Computed values

We ran DFT (LDA) on LaCoGa2Bi [P4/mmm] and found that its cell volume V (5 atoms) is 106.6 Å³.

When Mg3Sn5 [Cmmm] is calculated with DFT-r2SCAN, the cell volume V is 393.9 Å³ and the number of formula units Z is 2.

We ran DFT-HSE06 on TiGa [Amm2] and found that its cell volume V (12 atoms) is 187.4 Å³.

When fluorite cadmium(II) fluoride [Fm-3m] is calculated with r2SCAN0, the cell volume V is 154.0 Å³ and the number of formula units Z is 4.

We ran PBE+D4 on CdHgTe2 [P-4m2] and found that its cell volume V (4 atoms) is 141.6 Å³.

We ran r2SCAN+U on CsLi2FeF6 [I4mm] and found that its cell volume V (20 atoms) is 295.4 Å³.

We ran EAM (force field) on Fe2Pt3Co3 [P4mm] and found that its cell volume V (Z = 1) is 99.05 Å³.

We ran DFT-r2SCAN on CaZnO2 [I41/amd] and found that its cell volume V (16 atoms) is 190.4 Å³.

When Ca(ClO2)2 (calcium chlorite) [Ccce] is calculated with r2SCAN+rVV10, the cell volume V is 392.0 Å³ and the number of atoms in the cell is 28.

We ran LAK on LaYAuZn [P4mm] and found that its cell volume V is 104.4 Å³ and its number of formula units Z is 1.

When Ca2AlTaO6 [P4/mmm] is calculated with SevenNet-l3i5+D3(BJ) (machine-learned potential), the cell volume V is 116.5 Å³ and the number of atoms in the cell is 10.

We ran PET-OMAD-S+D3(BJ) (machine-learned potential) on InAlSb2 [Pmc21] and found that its cell volume V is 244.7 Å³, its number of atoms in the cell is 8 and its volume per atom is 30.58 Å³.

We ran DFT-r2SCAN on IrSiP [Pmn21] and found that its cell volume V is 91.08 Å³, its number of formula units Z is 2 and its volume per atom is 15.18 Å³.

When ZrSeS [P3m1] is calculated with revTPSS, the cell volume V (3 atoms) is 76.08 Å³.

We ran MACE-MPA-0 (machine-learned potential) on Mg2Sn2HfO8 [C2/m] and found that its cell volume V is 338.3 Å³ and its number of formula units Z is 2.

When CuScHf2N4 [Cmmm] is calculated with DFT-r2SCAN, the cell volume V is 188.2 Å³ and the number of formula units Z is 2.

When CoNiAgCu [Pmm2] is calculated with SevenNet-0 (machine-learned potential), the cell volume V is 51.77 Å³ and the number of atoms in the cell is 4.

When Cr2Ru [Fd-3m] is calculated with CHGNet 0.3.0 (machine-learned potential), the cell volume V (24 atoms) is 295.4 Å³.

We ran DFT-HSE06 on KGaSnS4 [I-4] and found that its cell volume V is 405.1 Å³ and its number of atoms in the cell is 14.

We ran r2SCAN+rVV10 on Rb2Ga2P2S9 [Pmn21] and found that its cell volume V (Z = 2) is 805.8 Å³.

When Co2AgAl [P3m1] is calculated with DFT-r2SCAN, the cell volume V is 53.67 Å³, the number of atoms in the cell is 4 and the volume per atom is 13.42 Å³.

When InBi [Fm-3m] is calculated with PW91, the cell volume V is 253.8 Å³ and the number of atoms in the cell is 8.

When TaWN2 [P-6m2] is calculated with DFT-PBEsol, the cell volume V is 41.45 Å³ and the number of formula units Z is 1.

We ran SevenNet-l3i5 (machine-learned potential) on Sn4GeC3 [P-43m] and found that its cell volume V is 152.1 Å³ and its number of formula units Z is 1.

We ran DFT-HSE06 on BaS2O7 (barium pyrosulfate) [P1] and found that its cell volume V is 192.1 Å³ and its number of atoms in the cell is 10.

When RuB (ruthenium monoboride) [P-6m2] is calculated with optB88-vdW, the cell volume V (2 atoms) is 20.57 Å³ and the volume per atom is 10.29 Å³.

We ran DFT-PBEsol on LiCu3ZrTe4 [P-43m] and found that its cell volume V is 227.0 Å³, its number of formula units Z is 1 and its volume per atom is 25.22 Å³.

When Cs2KRbTe2Se4 [Cm] is calculated with DFT-HSE06, the cell volume V is 759.7 Å³ and the number of atoms in the cell is 20.

When Ru2PtGa4 [I4/mmm] is calculated with BEEF-vdW, the cell volume V is 222.6 Å³ and the number of formula units Z is 2.

When In2GaN3 [I-4m2] is calculated with DFT-PBEsol, the cell volume V (Z = 2) is 168.3 Å³.

We ran DFT (LDA) on Li7TaO6 [R3] and found that its cell volume V (hexagonal axes, 42 atoms) is 368.2 Å³.

We ran r2SCAN+SOC on Y3Se2SF3 [R32] and found that its cell volume V (hexagonal axes) is 480.8 Å³ and its number of atoms in the cell is 27.